Simulation summary

Crystal	Space group	Method	Result
As2Sc2Se2Zr	Pmmm, orthorhombic	MACE-MPA-0 (machine-learned potential)	unit cell volume (Z = 1) 158.4 Å³
Al5Ga4Sb9	P3m1, trigonal	r2SCAN+rVV10	unit-cell volume (Z = 1) 519.3 Å³
CdMg3O4	R-3m, rhombohedral	LDA	cell volume V (hexagonal axes) 240.3 Å³; number of formula units Z 3
cubic perovskite SrNbO3	Pm-3m	r²SCAN	unit cell volume 65.87 Å³; number of atoms in the cell 5
BaCa3La2N4	Pm, monoclinic	rev-vdW-DF2	volume of the conventional unit cell 231.0 Å³; number of formula units Z 1; volume per atom 23.10 Å³
Pb2RuI6	P-31m	r²SCAN	cell volume (9 atoms) 376.9 Å³; volume per atom 41.88 Å³
Cd2MgTe3	Cc, monoclinic	GGA-PBEsol	volume of the unit cell 813.2 Å³; number of formula units Z 4; volume per atom 33.88 Å³
La3ScO6	R-3	r²SCAN	cell volume V (hexagonal axes) 991.2 Å³; number of formula units Z 6
Bi4GeHg2	P-42m, tetragonal	r2SCAN+rVV10	volume of the unit cell 234.1 Å³; number of atoms in the cell 7
AlHSnSr	P3m1, trigonal	PBEsol+D3(BJ)	unit cell volume 82.04 Å³; number of atoms in the cell 4
In4AlN2As3	R3m	PET-OMat-S (machine-learned potential)	conventional cell volume (hexagonal axes, 30 atoms) 674.5 Å³
BiI3Sc2Se3	P2_1/m, monoclinic	r2SCAN+rVV10	conventional cell volume (18 atoms) 590.2 Å³
Li2SSb2Se3	P1, triclinic	GGA-PBEsol	conventional cell volume (8 atoms) 175.4 Å³
Ta	Im-3m	EAM (force field)	unit cell volume (2 atoms) 36.02 Å³; volume per atom 18.01 Å³
AgAlCr4Te8	F-43m	r2SCAN+rVV10	unit cell volume 1499 Å³; number of formula units Z 4
NbCuAu3As3	Cm	r2SCAN+rVV10	cell volume V (Z = 20) 2851 Å³; volume per atom 17.82 Å³